First-principles data

Formula & Symmetry & System & Method & Remark & Result \\
\hline
Rh2O3(II)-type Ga$_{2}$O$_{3}$ & - & +1% uniaxial strain along [001] & PBEsol & - & energy relative to the unstrained cell 0.803 meV/atom; uniaxial stress, positive in tension 2.701 GPa \\
Ba$_{6}$TeSe$_{5}$ & C2/m & at 600 K & r²SCAN+rVV10 & - & frequency below which heat is carried (50%) 42 cm-1; frequency below which heat is carried (90%) 85 cm-1 \\
WCo$_{3}$ & I4/mmm & - & r2SCAN & - & absorption of a small sphere in water (400 to 700 nm) 6.7 μm²/μm³; absorption of a small sphere in water (700 to 1350 nm) 2.8 μm²/μm³ \\
hexagonal WC(10$\bar{1}$0)/cubic LaNi$_{2}$(110) & - & - & r²SCAN+rVV10 & - & work of separation 4.03 J/m²; shortest distance across 1.83 Å; contact potential 2.65 eV \\
SnTeSe & C2/m & - & r²SCAN+rVV10 & - & vibrational free energy (50 K) 20 meV/atom; vibrational free energy (100 K) 13 meV/atom; vibrational free energy (200 K) -15 meV/atom; vibrational free energy (298 K) -54 meV/atom; vibrational free energy (600 K) -219 meV/atom; vibrational free energy (1000 K) -497 meV/atom \\
Ni$_{6}$In$_{2}$C & Fm$\bar{3}$m & - & r2SCAN & - & reflectance (450 nm) 37 %; reflectance (550 nm) 48 %; reflectance (633 nm) 51 %; reflectance (650 nm) 53 % \\
In$_{3}$AlSb$_{4}$(1 0 1) & I$\bar{4}$2m & outermost layer a half layer of In, subsurface Sb, from the bulk band edges & r²SCAN+rVV10 & - & surface electron affinity 4.1 eV \\
Sr$_{3}$AsP & P2$_{1}$/c & - & r²SCAN+rVV10 & - & shear modulus 21.4 GPa; Young's modulus 53.9 GPa; Poisson ratio 0.26; density 3.89 g/cm³; hydrostatic bulk modulus 36.7 GPa; universal anisotropy index 0.28 \\
Sr2PtInO6 & P21/c & - & r2SCAN & - & resistivity times mean free path along worst axis 64.5 ×10⁻¹⁶ Ω m²; spin polarisation of current -91 % \\
Al$_{7}$BN$_{8}$ & Cm & zirconium incorporated on the aluminum sublattice, site 4b at 0.34 0.24 0.17 & HSE06 & further charges may be stable & zero phonon line (hole capture at charge 0) 3.67 eV; relaxation energy (hole capture at charge 0) 0.95 eV; mean phonon energy (hole capture at charge 0) 86 meV; lower bound on the Huang Rhys factor (hole capture at charge 0) 11.0; classical barrier to nonradiative capture (hole capture at charge 0) 1.96 eV; emission peak if radiative (hole capture at charge 0) 2.72 eV \\
IrPd$_{2}$Sb$_{6}$ & P$\bar{3}$1m & antimony-121 Mössbauer spectra & r2SCAN & - & isomer shift against InSb (Sb) -0.74 mm/s; quadrupole coupling (Sb) -6.14 mm/s; field gradient Vzz (Sb) 14.0 ×10²¹ V/m²; field gradient's asymmetry (Sb) 0.49 \\
InGa3N4 & P3m1 & - & r2SCAN & signs depend on the cell's orientation & piezoelectric strain coefficient (d15) -5.2 pC/N; piezoelectric strain coefficient (d22) 1.3 pC/N; piezoelectric strain coefficient (d31) -1.5 pC/N; piezoelectric strain coefficient (d33) 2.8 pC/N \\
AuAlSiO$_{4}$ & I$\bar{4}$ & - & PBEsol & - & density 5.545 g/cm³; mean distance to the nearest neighbour 1.763 Å; lattice constant a 4.940 Å; lattice constant c 7.756 Å; mean distance from the Au site to its 4 nearest neighbours 2.383 Å \\
Ca$_{3}$MgZn$_{3}$ & P2$_{1}$/m & - & r2SCAN & - & electrons per atom (filled shells, Zn 3d) 10; band centre from the Fermi level (filled shells, Zn 3d) -7.39 eV \\
LiNbO2 & R3m & holes & HSE06+SOC & - & Seebeck coefficient at 300 K (doping 1e+18 per cm³) 450 μV/K; Seebeck coefficient at 300 K (doping 1e+19 per cm³) 256 μV/K; Seebeck coefficient at 300 K (doping 1e+20 per cm³) 95 μV/K; Seebeck coefficient at 300 K (doping 1e+21 per cm³) 26 μV/K \\
Zn$_{2}$SiO$_{4}$-II & - & neodymium incorporated on the zinc sublattice & HSE06 & 4f levels left out & transition level above valence band (+1/0) 4.67 eV; transition level below conduction band (+1/0) 0.06 eV \\
rhombohedral MgPSe$_{3}$(0001)/tetragonal CuGaSe$_{2}$(101) & - & - & r²SCAN+rVV10 & - & work of separation 0.188 J/m²; shortest distance across 3.42 Å; interface dipole -0.00588 eV \\
Zr2FeAg & P4/mmm & - & r2SCAN & - & unscreened plasma energy of free electrons 4.16 eV; least unscreened plasma energy over polarisations 3.28 eV; lowest plasmon 13.06 eV; sunlight absorbed by an opaque piece 42 %; daylight through a 10 nm film 27 %; width of hyperbolic range 0.00 eV \\
Y$_{8}$Te & P$\bar{6}$2m & - & r2SCAN & metallic, and in good metals electrons carry most of the heat & bulk over shear modulus 1.59; longitudinal sound speed 4.12 km/s; transverse sound speed 2.41 km/s; mean sound speed 2.67 km/s; Debye temperature 250 K; minimum lattice thermal conductivity 0.49 W/(m K) \\
Zn$_{2}$Te$_{3}$O$_{8}$ & C2/c & - & r2SCAN & - & vibrational free energy (50 K) 61 meV/atom; vibrational free energy (100 K) 58 meV/atom; vibrational free energy (200 K) 46 meV/atom; vibrational free energy (298 K) 26 meV/atom; vibrational free energy (600 K) -72 meV/atom; vibrational free energy (1000 K) -258 meV/atom \\
Pd$_{4}$Cu$_{7}$Ag & P$\bar{1}$ & - & r2SCAN & - & mean Bader charge (Pd) -0.28 e; mean Bader charge (Cu) 0.17 e; mean Bader charge (Ag) -0.02 e \\
TiTeF$_{8}$ & I$\bar{4}$ & - & r²SCAN+rVV10 & - & calculated least direct gap 4.28 eV \\
Cd in place of Ga or In at the interface of In0.25Ga0.75N on GaN(0001) & - & 2.85×10¹⁴ per cm² & r2SCAN & a nearly equal site gives another shift & energy relative to the main interface site (in place of Ga, in the interior of GaN) 0.22 eV; energy relative to the main interface site (in place of Ga, in the fifth atomic layer of GaN) 0.21 eV; energy relative to the main interface site (in place of Ga, in the third atomic layer of GaN) 0.17 eV; energy relative to the main interface site (in place of Ga, in the first atomic layer of GaN) 0.02 eV; energy relative to the main interface site (in place of Ga, in the second atomic layer of In0.25Ga0.75N) 0.19 eV; energy relative to the main interface site (in place of In, in the second atomic layer of In0.25Ga0.75N) 0.00 eV \\
SrNi$_{3}$ & P6$_{3}$/mmc & - & r2SCAN & the magnetic order is undecided & net magnetic moment 0.0 μB per atom \\